Computed values

Task: estimate the PBEsol result for beryllium (Be) (space group P6_3/mmc) (+2.4% [0001] uniaxial strain).
Answer: length of lattice vector a 2.252 Å, unit-cell parameter c 3.650 Å, crystallographic density D_x 1.867 g/cm3, nearest-neighbor distance averaged over all atoms 2.241 Å, d_min(Be–first shell) 2.241 Å and maximum first-shell bond length around beryllium 2.252 Å
Experiment gives unstrained Be (HCP, P63/mmc) a density of 1.85 g/cm³ (298 K). Experiment gives unstrained Be (hcp, P63/mmc) a = 2.29, c = 3.58 Å (298 K).

Q: What does rVV10 give for LuSnPBr (space group R3m)?
A: The length of lattice vector a is 3.875 Å, the unit-cell parameter c is 25.89 Å, the crystallographic density D_x is 5.986 g/cm3, the nearest-neighbor distance averaged over all atoms is 2.809 Å, the d_min(Br–first shell) is 2.923 Å and the maximum first-shell bond length around bromine is 2.923 Å.

Q: What does PBEsol give for aluminium antimonide (AlSb) (+1.5% [111] uniaxial strain)?
A: The length of lattice vector a is 6.173 Å, the crystallographic density D_x is 4.201 g/cm3, the nearest-neighbor distance averaged over all atoms is 2.669 Å, the d_min(Sb–first shell) is 2.669 Å, the maximum first-shell bond length around antimony is 2.686 Å and the average transverse strain is -0.329 %.
In the lab, unstrained AlSb (zinc blende, F-43m) shows a density of 4.24 g/cm³. In the lab, unstrained AlSb (zincblende, F-43m) shows a = 6.136 Å (298 K).

Q: What does PBEsol give for antifluorite dipotassium sulfide?
A: The length of lattice vector a is 7.310 Å, the crystallographic density D_x is 1.875 g/cm3, the nearest-neighbor distance averaged over all atoms is 3.165 Å and the average distance d_avg from S to the 8 nearest atoms is 3.165 Å.
Measurements on it find a = 7.406 Å (anti-fluorite, 298 K) and a density of 1.81 g/cm³ (287 K).